DFT results

According to PBEsol, tetragonal In2CuAgTe4 (I-4, tetragonal) has a volume of the conventional unit cell (16 atoms) of 500.1 Å³.
At the r2SCAN level, monoclinic GaCdAgTeSe2 (Cc, monoclinic) shows a volume of the conventional unit cell (Z = 4) of 673.5 Å³.
According to SevenNet-0 (machine-learned potential), tetragonal PdGe2 (I4/mcm, tetragonal) has a volume of the conventional unit cell (12 atoms) of 207.2 Å³ and a volume per atom of 17.27 Å³.
At the optB88-vdW level, CuO (P4/nmm) shows a volume of the conventional unit cell of 48.25 Å³ and a number of atoms in the cell of 4.
At the r2SCAN level, Cd2ZnS3 (Imm2) shows a volume of the conventional unit cell of 278.9 Å³ and a number of formula units Z of 2.
According to SevenNet-l3i5 (machine-learned potential), tetragonal Sn2ZrBa3O9 (P4/mmm, tetragonal) has a volume of the conventional unit cell of 224.0 Å³ and a number of formula units Z of 1.
At the PBE+U level, hexagonal InGdO3 (P63cm, hexagonal) shows a volume of the conventional unit cell of 446.1 Å³, a number of atoms in the cell of 30 and a volume per atom of 14.87 Å³.
At the r2SCAN level, tetragonal RuMn3 (I4/mmm, tetragonal) shows a volume of the conventional unit cell (Z = 4) of 222.4 Å³ and a volume per atom of 13.90 Å³.